DFT results

r²SCAN+U gives CuCrAsO6 [P42nm] a mean electron effective mass of 1.20 electron masses.
r²SCAN gives monoclinic FeGa₂Y₈ [No. 12] a mean Bader basin volume (Y) of 22.4 Å³, a mean Bader basin volume (Fe) of 39.7 Å³ and a mean Bader basin volume (Ga) of 38.4 Å³.
r²SCAN gives tetragonal As₂Mn₂Sr [No. 139] a net magnetic moment of 0.0 μB per atom.
HSE06+SOC predicts that negative charge carriers (e⁻) in beta-K₂Te₂ has a Seebeck coefficient at 900 K (doping 1e+18 per cm³) of -543 μV/K, a Seebeck coefficient at 900 K (doping 1e+19 per cm³) of -347 μV/K and a Seebeck coefficient at 900 K (doping 1e+20 per cm³) of -165 μV/K.
HSE gives holes in monoclinic O₅TaV [No. 14] a highest power factor over relaxation time (300 K) of 12 ×10¹⁰ W/(m K² s), a highest power factor over relaxation time (600 K) of 17 ×10¹⁰ W/(m K² s) and a highest power factor over relaxation time (900 K) of 19 ×10¹⁰ W/(m K² s).
r²SCAN+rVV10 gives BiTeCl/GaS bilayer a binding energy of 10.4 meV/Å², a spacing of 3.35 Å and an interface dipole of 0.00953 eV.
GGA-PBEsol predicts that monoclinic Bi₂ClInS₄ [No. 12] (remark: doubtful) has a hole mass (harmonic mean over directions) of 0.535 m_e.
r²SCAN+SOC gives orthorhombic K₂Ni₃Te₄ [No. 69] a valence spin splitting of 0.00 meV, a valence spin splitting coefficient α of 0.00 eV Å, a conduction spin splitting of 0.00 meV and a conduction spin splitting coefficient α of 0.00 eV Å.
r²SCAN predicts that tetragonal AgNaO [No. 139] has a bulk modulus of 51 GPa.
r²SCAN gives Ba5ScTi4O15 [Cm] a mean Bader charge (Ba) of 1.58 e, a mean Bader charge (Sc) of 2.08 e, a mean Bader charge (Ti) of 2.30 e and a mean Bader charge (O) of -1.28 e.
HSE predicts that rhombohedral AsBa₂GePd₆ [No. 166] has a lowest optical phonon at the zone centre (negative if imaginary) of 51.36 cm⁻¹.
r²SCAN+U gives orthorhombic FeMgO₁₀Ti₄ [No. 38] (T/K = 300) a median free path (heat carriers) of 59 nm, a median speed (heat carriers) of 3.9 km/s and a median lifetime (heat carriers) of 11 ps.
Boltzmann equation in the hybrid HSE06 gives zinc-blende GaN [No. 216] a share of the lattice thermal conductivity that is tunnelling between modes at 300 K by the Boltzmann equation in HSE06 of 0.59 %, a ratio of the best direction's lattice thermal conductivity to the worst's at 300 K by the Boltzmann equation in HSE06 of 1.00, a lattice thermal conductivity in its worst direction at 300 K by the Boltzmann equation in HSE06 of 226.27 W/(m K), a mean width of the phonons, as a share of their frequency, at 300 K by the Boltzmann equation in HSE06 of 0.16 % and a mean lattice thermal conductivity in HSE06 at 300 K of 226.3 W/(m K). In experiments on GaN (P63mc), the thermal conductivity is 2 W/(cm K) (approximate).
GGA-PBEsol predicts that LiNa2AgO2 [I4/mmm] has a mean electron effective mass of 1.06 electron masses.
HSE06+BSE predicts that wurtzite-derived Mg₂N₃P (-0.5% axial strain in the [001] direction) has a binding energy of the lowest direct exciton of 0.582 eV and a refractive index at 589 nm with excitons of 2.091.
r²SCAN gives a (110)-oriented triclinic AgF₂₄Hg₆InO₄Si₄ surface [No. 1] (remark: may be polar) a surface energy of 0.5 J/m².